DFT (r2SCAN) run on Cu2PdSnSe4 (#121) finished: 3d-projected electron count per Cu site in the occupied bands = 9.7, mean energy of the filled copper 3d states measured from the Fermi level = -2.47 eV, 4d-projected electron count per Pd site in the occupied bands = 9.1, mean energy of the filled palladium 4d states measured from the Fermi level = -2.44 eV, 5s-projected electron count per Sn site in the occupied bands = 1.4, mean energy of the filled tin 5s states measured from the Fermi level = -7.86 eV
DFT (r2SCAN) run on La2FeN2 (I4/mmm) finished: 2p-projected electron count per N site in the occupied bands = 4.0, mean energy of the filled nitrogen 2p states measured from the Fermi level = -3.22 eV
r2SCAN+rVV10 run on Ba2TeF2 (#139) finished: 2p-projected electron count per F site in the occupied bands = 5.7, DOS-weighted average of E − E_VBM over occupied F 2p states = -5.10 eV
DFT (r2SCAN) run on SrAu11Ge (#12) finished: 5d-projected electron count per Au site in the occupied bands = 9.8, mean energy of the filled gold 5d states measured from the Fermi level = -4.48 eV, 4s-projected electron count per Ge site in the occupied bands = 1.7, mean energy of the filled germanium 4s states measured from the Fermi level = -9.05 eV, 4p-projected electron count per Ge site in the occupied bands = 3.1, mean energy of the filled germanium 4p states measured from the Fermi level = -4.32 eV